DFT results

With DFT (PBEsol), we obtain for tetragonal Ce2RuFeSi2 (cerium ruthenium iron silicide) (#115) a unit-cell volume of 110.1 Å³ and a number of formula units Z of 1.
With r2SCAN meta-GGA, we obtain for Ba2RuOF6 (Cc) a unit-cell volume (Z = 4) of 620.4 Å³.
With r²SCAN+rVV10, we obtain for triclinic RuGa2Sb6 (ruthenium gallium antimonide) (#2) a unit-cell volume (9 atoms) of 235.4 Å³.
Calculations on rhombohedral Cs3Li3As2 (cesium lithium arsenide) (#166) with WC yield a unit-cell volume (hexagonal axes) of 782.4 Å³ and a number of formula units Z of 3.